Computed values

Within HSE06, BaMn2P2 (barium manganese phosphide) [P-3m1] (remark: doubtful: it relaxed to a cell whose proportions differ from the given one's by over 8%; other calculations of this phase find no net moment) is found to have a net magnetic moment of 9.99 μB per formula unit.

Cs3ScBr6 (cesium scandium bromide) [Fm-3m] was studied in r2SCAN+rVV10, where its net magnetic moment equals 0.00 μB per formula unit.

Ni(ClO2)(SeO4) [P-1] was studied in r2SCAN+U, where its net magnetic moment equals 0.00 μB per formula unit.

CdIn2Te4 [I4/m] was studied in r2SCAN+rVV10, where its net magnetic moment equals 0.00 μB per formula unit.

Within r2SCAN, the Er-Os-Ir compound ErOsIr [Imma] (remark: 4f moments left out) is found to have a net magnetic moment of 0.00 μB per formula unit.

Within r2SCAN, BeCdSn2As4 (beryllium cadmium tin arsenide) [I-4] is found to have a net magnetic moment of 0.00 μB per formula unit.

Ag4PbSnTe4 [P-3m1] was studied in HSEsol, where its net magnetic moment equals 0.00 μB per formula unit.

Within r2SCAN, Na3La3SnGe2 [Pmc21] is found to have a net magnetic moment of 0.00 μB per formula unit.

Within r2SCAN+rVV10, Rb2Mg2Te3 (rubidium magnesium telluride) [C2/c] is found to have a net magnetic moment of 0.00 μB per formula unit.

Within r2SCAN+rVV10, Sc4TaRu5 [P4/mmm] is found to have a net magnetic moment of 0.00 μB per formula unit.

Within HSE06, Nd3Cu2Hf(PO4)(SO4)3(TeO3)4 [P1] (remark: 4f moments left out; the magnetic order is undecided) is found to have a net magnetic moment of 0.00 μB per formula unit.

Y2MgGeO6 [P21/c] was studied in HSE06, where its net magnetic moment equals 0.00 μB per formula unit.

Within r2SCAN+U, CsCoMn2O6 (cesium cobalt manganese oxide) [C2/m] (remark: the magnetic order is undecided) is found to have a net magnetic moment of 6.0 μB per formula unit.

CuGeAsSe [Pca21] was studied in r2SCAN, where its net magnetic moment equals 0.00 μB per formula unit.

Sr2MnPaO6 (strontium manganese protactinium oxide) [I4/mmm] was studied in r2SCAN+U, where its net magnetic moment equals 0.00 μB per formula unit.

Within r2SCAN, Ge3Si9N16 [P-6] is found to have a net magnetic moment of 0.00 μB per formula unit.